Formula	Space group	Functional	Result
Cl2I4Rb2Zr	C2/m	r2SCAN+SOC	unit cell volume 698.4 Å³; number of formula units Z 2
B4LuRe	Cmmm	DFT (r2SCAN)	unit cell volume (Z = 4) 241.0 Å³
Cd2Hg2MgS5	R3m	DFT-PBEsol	unit cell volume (hexagonal axes, 30 atoms) 738.4 Å³
beta-cristobalite O2Si	I-42d	non-SCC DFTB (tight binding)	unit cell volume (Z = 4) 169.0 Å³
Ni3Cu2Ga	P2/m	BEEF-vdW	unit cell volume (Z = 1) 71.07 Å³; volume per atom 11.85 Å³
Ag2CV2	R-3m	DFT (r2SCAN)	unit cell volume (hexagonal axes) 202.7 Å³; number of atoms in the cell 15; volume per atom 13.51 Å³
SnSi2O6	C2/c	DFT (r2SCAN)	unit cell volume 436.7 Å³; number of atoms in the cell 36; volume per atom 12.13 Å³
Hf3N6SbTa2	P3m1	DFT (r2SCAN)	unit cell volume 145.6 Å³; number of formula units Z 1
Ag2HgSnTe4	Pmm2	DFT (r2SCAN)	unit cell volume (Z = 1) 273.0 Å³
Ba2C4CaMgO12	Pm	DFT (r2SCAN)	unit cell volume 254.5 Å³; number of atoms in the cell 20
Cu2MgO4	P2/c	DFT (LDA)	unit cell volume (Z = 2) 145.9 Å³
C14H20N2O4	C2/c	r2SCAN+rVV10	unit cell volume (Z = 4) 1299 Å³
Fe5Ti	Cmmm	DFT (r2SCAN)	unit cell volume 145.9 Å³; number of atoms in the cell 12
rock-salt ClCs	-	DFT-PBEsol	unit cell volume (8 atoms) 328.6 Å³
Al2As3B	I-4m2	DFT-PBEsol	unit cell volume 235.9 Å³; number of formula units Z 2
CoGeNiSi	Pmc21	PET-OMat-S (machine-learned potential)	unit cell volume (Z = 2) 101.5 Å³; volume per atom 12.69 Å³
Mo3CrB4	Amm2	DFT (r2SCAN)	unit cell volume (Z = 2) 159.4 Å³
Au2BaSb2Sr	P-3m1	r2SCAN+rVV10	unit cell volume 174.4 Å³; number of formula units Z 1
NbReS3Se	P3m1	rVV10	unit cell volume (6 atoms) 117.9 Å³; volume per atom 19.65 Å³
Cs3La3S5Te	Cm	DFT (r2SCAN)	unit cell volume (24 atoms) 832.1 Å³
Fe3Mn3Pb2	P-6m2	PET-OMat-S (machine-learned potential)	unit cell volume (Z = 1) 126.4 Å³
Cd4HgS2Te3	Cm	DFT-PBEsol	unit cell volume 604.6 Å³; number of formula units Z 2
HfNiSi3	Cmmm	MACE-MPA-0 (machine-learned potential)	unit cell volume (20 atoms) 301.4 Å³
AsFe3Li2O8	R-3m	PBE+U	unit cell volume (hexagonal axes, Z = 3) 451.5 Å³
CsF3Mg	Pm-3m	TPSS	unit cell volume (Z = 1) 74.73 Å³
As4NbO4Ta3	P1	DFT (r2SCAN)	unit cell volume 187.7 Å³; number of formula units Z 1
CoF6Rh	R-3	DFT (r2SCAN)	unit cell volume (hexagonal axes, Z = 3) 282.7 Å³; volume per atom 11.78 Å³
LaO6Sc3	Imm2	SevenNet-0+D3(BJ) (machine-learned potential)	unit cell volume 250.2 Å³; number of atoms in the cell 20; volume per atom 12.51 Å³
CaCl6RbV	P312	PET-OMat-S (machine-learned potential)	unit cell volume 288.8 Å³; number of formula units Z 1
rock-salt CTh	-	B3LYP	unit cell volume (Z = 4) 159.1 Å³
AsNb4P3	C2	HSE12s	unit cell volume 255.6 Å³; number of formula units Z 2; volume per atom 15.98 Å³
TlYTeSe	P21/m	r2SCAN+rVV10	unit cell volume (Z = 2) 250.2 Å³